Simulation summary

Tl [P63/mmc]; PBEsol; cell volume V (2 atoms) 57.41 Å³
WAs$_2$ [I4/mcm, #140]; r2SCAN; cell volume V 201.7 Å³; number of formula units Z 4; volume per atom 16.80 Å³
CsLiMoO4 [I-4]; r2SCAN+rVV10; cell volume V (14 atoms) 278.5 Å³; volume per atom 19.89 Å³
ScIn2Te4 [Imma]; r2SCAN; cell volume V 945.0 Å³; number of atoms in the cell 28; volume per atom 33.75 Å³
InScY$_2$N$_4$ [Cmmm, #65]; PET-OMAD-S (machine-learned potential); cell volume V 210.5 Å³; number of formula units Z 2; volume per atom 13.16 Å³
KF [Pm-3m]; r2SCAN; cell volume V 32.34 Å³; number of formula units Z 1; volume per atom 16.17 Å³
CoBPO$_6$H$_2$ [P3$_1$21, #152]; r2SCAN+U; cell volume V 613.8 Å³; number of formula units Z 6
Hf2Bi [I4/mmm]; r2SCAN; cell volume V 283.1 Å³; number of atoms in the cell 12
ordered InAs$_{0.25}$P$_{0.75}$ [Amm2, #38]; r2SCAN+rVV10; cell volume V 418.1 Å³; number of atoms in the cell 16
zinc-blende SiGe; PBEsol; cell volume V 170.0 Å³; number of formula units Z 4
NbP [P$\bar{6}$m2, #187]; PBE; cell volume V 32.01 Å³; number of atoms in the cell 2
FeLiSSe [P3m1, #156]; LDA; cell volume V 68.28 Å³; number of atoms in the cell 4
Ge6Si5C [Cm]; PET-OMat-S (machine-learned potential); cell volume V 484.3 Å³; number of formula units Z 2; volume per atom 20.18 Å³
NiPd$_3$Se$_8$ [C2/m, #12]; rVV10; cell volume V 493.5 Å³; number of atoms in the cell 24
CuSrGe [P2$_1$3, #198]; PBEsol; cell volume V 271.2 Å³; number of formula units Z 4
V$_2$ClF$_5$ [C2/m, #12]; r2SCAN+rVV10; cell volume V 480.6 Å³; number of formula units Z 4
TiSe$_2$ [R$\bar{3}$m, #166]; r2SCAN+rVV10; cell volume V (hexagonal axes) 205.0 Å³; number of atoms in the cell 9
U$_2$CeCs$_3$S$_6$ [C2/m, #12]; r2SCAN+rVV10; cell volume V (Z = 2) 739.0 Å³; volume per atom 30.79 Å³
TbOCl [R$\bar{3}$m, #166]; r2SCAN+rVV10; cell volume V (hexagonal axes) 348.8 Å³; number of formula units Z 6
Ni$_5$PtPdCo$_2$ [Cm, #8]; EAM (force field); cell volume V (Z = 2) 210.5 Å³
Ga$_2$BiO$_5$ [P2$_1$/c, #14]; r2SCAN+rVV10; cell volume V 723.8 Å³; number of formula units Z 8; volume per atom 11.31 Å³
Mg2Hf2Mn [I4/mmm]; r2SCAN; cell volume V (Z = 2) 196.8 Å³
GaAuNiLa [R3m, #160]; PBEsol; cell volume V (hexagonal axes, 12 atoms) 238.1 Å³
ordered GaP$_{0.25}$As$_{0.75}$ [P$\bar{4}$m2, #115]; PET-MAD-S 1.6 (machine-learned potential); cell volume V (8 atoms) 177.2 Å³
KGdC$_2$O$_6$ [C2/c, #15]; r2SCAN; cell volume V (Z = 4) 534.0 Å³
Zr$_2$Si [P$\bar{6}$2m, #189]; r2SCAN+SOC; cell volume V 178.5 Å³; number of formula units Z 3
CdLa$_2$As$_2$P$_2$ [C222, #21]; r2SCAN; cell volume V (28 atoms) 698.9 Å³
wurtzite GaP [P63mc]; PBE; cell volume V (4 atoms) 83.45 Å³
SnSc$_4$N$_2$Se [P$\bar{6}$m2, #187]; r2SCAN+SOC; cell volume V 129.5 Å³; number of formula units Z 1; volume per atom 16.18 Å³
In2SBr [C2/m]; r2SCAN+rVV10; cell volume V (16 atoms) 470.2 Å³; volume per atom 29.39 Å³
AgK$_2$As [Cmcm, #63]; PET-OMAD-S (machine-learned potential); cell volume V 462.7 Å³; number of atoms in the cell 16
Mg2RhIrO6 [R3]; r2SCAN; cell volume V (hexagonal axes) 310.2 Å³; number of formula units Z 3